| crystal | symmetry | method | result |
|---|---|---|---|
| Ca4N2ClI | P-6m2 | r2SCAN | volume of the conventional unit cell 166.8 Å³; number of formula units Z 1 |
| Ni7Ti2O11 | C2/m | r2SCAN+U | volume of the conventional unit cell (Z = 2) 408.0 Å³ |
| Ti4As3 | I-43d | PBE | volume of the conventional unit cell 454.4 Å³; number of formula units Z 4 |
| tetragonal strontium nickel tungstate | - | PBEsol | volume of the conventional unit cell (Z = 2) 240.9 Å³ |
| Cu2HfIn | Fm-3m | r2SCAN | volume of the conventional unit cell 256.0 Å³; number of atoms in the cell 16 |
| Cu2AlGaCl8 | C2 | PBEsol | volume of the conventional unit cell 598.0 Å³; number of atoms in the cell 24; volume per atom 24.92 Å³ |
| RhCu2Al | P4/mmm | MACE-MPA-0 (machine-learned potential) | volume of the conventional unit cell 51.80 Å³; number of atoms in the cell 4 |
| Mg2AsPSe6 | R3 | HSE06+D3 | volume of the conventional unit cell (hexagonal axes, Z = 3) 743.5 Å³ |
| Pt2CrTiO6 | P-1 | r2SCAN+U | volume of the conventional unit cell (80 atoms) 866.4 Å³ |
| Li2WO4 | R-3 | r2SCAN | volume of the conventional unit cell (hexagonal axes) 1700 Å³; number of atoms in the cell 126 |
| zinc-blende CdS | F-43m | PET-OMAD-S (machine-learned potential) | volume of the conventional unit cell (8 atoms) 197.9 Å³; volume per atom 24.74 Å³ |
| BaLu2ZnO5 | Immm | r2SCAN | volume of the conventional unit cell 240.8 Å³; number of atoms in the cell 18 |